Computed values

Crystal & Symmetry & System & Method & Remark & Result \\
\hline
SnV$_{4}$O$_{12}$ & No. 5 & substitutional Cr impurity at the Sn site & the study of a defect (r²SCAN, along one configuration coordinate) & - & width of the defect's emission band at half its height, at 300 K 0.57 eV; defect's Huang-Rhys factor 5.9 \\
PtIn$_{15}$Se$_{16}$S$_{8}$ & No. 8 & - & r²SCAN+rVV10 & the magnetic order is undecided & largest atomic moment 0.28 μB; magnetisation 0.01 T; lead of parallel spins over the best other order 0.0 meV per magnetic atom \\
MnNi$_{5}$Fe$_{2}$ & No. 139 & -3% biaxial strain in the (001) plane & DFT (PBEsol) & - & net moment 1.35 μB/atom \\
chalcopyrite copper aluminum ditelluride & - & - & PBEsol, with HSE06's band energies & - & acoustic phonons' share of the holes' resistance, to the nearest 5% 5 %; momentum relaxation time of holes 110 fs; hole mobility along c, where the crystal is tetragonal, trigonal or hexagonal 480 cm²/(V s); hole mobility from full matrix elements, along the best axis 480 cm²/(V s); size of the Seebeck coefficient with 10¹⁸ holes per cm³, by that model 370 μV/K; holes' density-of-states mass on HSE06's bands 0.46 mₑ \\
W$_{3}$Si$_{4}$ & No. 139 & - & DFT (PBEsol) & - & resistivity at 300 K of a square wire 8 nm wide 38.8 μΩ cm \\
UHg$_{2}$F$_{6}$ & P$\bar{3}$1m & - & r²SCAN+rVV10 & - & interband ε2 (0.5 eV) 0.04; interband ε2 (0.75 eV) 0.01; interband ε2 (1 eV) 0.00; interband ε2 (1.25 eV) 0.00; interband ε2 (1.5 eV) 0.00; interband ε2 (2 eV) 0.04 \\
Ce$_{4}$Si$_{3}$S$_{12}$ & No. 161 & - & DFT (r2SCAN) & the magnetic order is undecided & largest atomic moment 0.99 μB; magnetisation 0.11 T; lead of parallel spins over the best other order 0.0 meV per magnetic atom \\
C$_{10}$H$_{12}$F$_{2}$O$_{2}$S & No. 4 & - & r²SCAN+rVV10 & - & electron density of states mass 3.4 m_e; effective density of conduction states at 300 K 1.6e+20 per cm³; distance to the next conduction band 0.00 eV; hole mass 5.6 m_e; hole density of states mass 4.5 m_e; effective density of valence states at 300 K 2.4e+20 per cm³ \\
Cr23C6 & Fm-3m & Mo substituting for Cr (3-fold site), 1 in 23 & DFT-LDA & doubtful: it includes the strain energy of another functional's geometry & substitution energy 0.80 eV \\
YZn$_{4}$ & No. 139 & - & DFT (r2SCAN) & - & electrons per atom (filled shells, Y 4d) 2.7; band centre from the Fermi level (filled shells, Y 4d) -1.88 eV; electrons per atom (filled shells, Zn 3d) 10; band centre from the Fermi level (filled shells, Zn 3d) -7.40 eV \\
ScCu8 & I4/mmm & - & DFT (r2SCAN) & - & resistivity times mean free path along worst axis 13.7 ×10⁻¹⁶ Ω m² \\
K$_{3}$NaU$_{2}$S$_{6}$ & No. 12 & - & r²SCAN+rVV10 & - & band centre from the Fermi level (filled shells, S 3p) -3.07 eV \\
GaAl$_{5}$P$_{3}$Bi$_{3}$ & No. 25 & - & DFT (PBEsol) & - & shear modulus (Hill average) 30.46 GPa; Young's modulus (Hill average) 77.73 GPa; Poisson's ratio (Hill average) 0.276; longitudinal speed of sound in a polycrystal 4.418 km/s; transverse speed of sound in a polycrystal 2.458 km/s; elastic Debye temperature 277.3 K \\
Mo$_{2}$Pt & No. 2 & no spin & DFT (r2SCAN) & - & energy of formation -0.08 eV/atom \\
ZrNiRuZn & Pmmm & - & DFT (r2SCAN) & - & electrons per atom (filled shells, Zr 4d) 3.2; band centre from the Fermi level (filled shells, Zr 4d) -3.12 eV; electrons per atom (filled shells, Ni 3d) 8.9; band centre from the Fermi level (filled shells, Ni 3d) -2.17 eV; electrons per atom (filled shells, Ru 4d) 7.6; band centre from the Fermi level (filled shells, Ru 4d) -2.53 eV \\
delafossite AgFeO2 & R-3m & (01-12) surface, ending in O over AgFe & r²SCAN+U & - & outer atoms move out from slab middle (O) -0.10 Å \\
C$_{5}$H$_{11}$NO$_{5}$S & No. 2 & - & r²SCAN+rVV10 & - & electron mass (at 19° from [1−1−1]) 1.1 m_e; electron mass (at 25° from a) 1.9 m_e; electron mass (at 13° from the normal to the ac plane) 5.0 m_e \\
HfAg$_{2}$In & No. 225 & - & LDA (VWN) & - & computed band gap 0.00 eV \\
MgRh$_{2}$Zn$_{3}$ & No. 11 & - & DFT (r2SCAN) & - & elastic constant (C11) 216 GPa; elastic constant (C12) 125 GPa; elastic constant (C13) 79.7 GPa; elastic constant (C22) 189 GPa; elastic constant (C23) 96.2 GPa; elastic constant (C33) 226 GPa \\
a-Na$_{2}$O–La$_{2}$O$_{3}$–B$_{2}$O$_{3}$ (49 mol% Na$_{2}$O, 1 mol% La$_{2}$O$_{3}$, 50 mol% B$_{2}$O$_{3}$) & - & - & r²SCAN+rVV10 & a learned potential made the glass & longitudinal speed of sound 4.73 km/s; transverse speed of sound 2.38 km/s \\
SrCaYRuO$_{6}$ (011) surface & No. 7 & terminated by a half layer of Y over O, from the bulk band edges & hybrid DFT (HSE06) & - & surface electron affinity 1.03 eV \\
RuIrF6 & P312 & at 600 K & DFT (r2SCAN) & - & cubic forces at classical thermal displacements percent of harmonic 24; four phonon percent of heat carrying phonons scattering 21; tunnelling percent of conductivity 9 \\
AgCd$_{2}$GaSe$_{4}$ & No. 8 & - & r²SCAN+rVV10 & - & energy of formation -0.57 eV/atom \\
strontium metaborate & No. 60 & H interstitial, in the growth that favours it most & r²SCAN with HSE06 band edges & - & formation energy with Fermi level in mid gap 1.46 eV \\
BiMg$_{2}$Sc$_{3}$S$_{8}$ & No. 166 & start: r²SCAN, carriers: holes & G0W0 from r²SCAN, with spin-orbit coupling where it matters, at 300 K & - & density-of-states mass of the holes by G0W0 4.19 mₑ \\
C$_{10}$H$_{9}$ClN$_{2}$O$_{4}$ & No. 7 & - & r²SCAN+rVV10 shifted to the HSE06 gap & - & refractive index at long wavelengths 1.80; electronic permittivity 3.24; refractive index at 589 nm 1.87; birefringence at long wavelengths 0.461; birefringence at 589 nm 0.564; Abbe number 15 \\
CmBr2 & P63/mmc & - & r²SCAN+rVV10 & - & net moment 0.00 μB per formula unit \\
Ga$_{2}$AsP(100) [zincblende (110)] with a Si(110) overlayer & - & - & hybrid DFT (HSE06) & not checked against measurements & valence offset (film less substrate) -0.01 eV; conduction offset (film less substrate) -0.65 eV \\
Cs$_{4}$MnSe$_{4}$ & No. 68 & - & r²SCAN+rVV10 & - & mean on site force constant (Cs) 26 N/m; mean on site force constant (Mn) 190 N/m; mean on site force constant (Se) 62 N/m \\
AlGe$_{5}$Bi$_{2}$ & No. 8 & - & r²SCAN+rVV10 & - & density 6.55 g/cm³; energy above competing phases 54 meV/atom; cohesive energy 3.59 eV/atom; states at Fermi level 0.11 per eV per atom \\
Rb$_{2}$Ca$_{2}$SbP & No. 99 & - & r²SCAN+rVV10 & - & computed least direct gap with spin-orbit coupling 1.85 eV \\
Sc$_{3}$Mg$_{4}$Al (011) surface & No. 71 & - & DFT (r2SCAN) & - & surface energy 1.07 J/m2 \\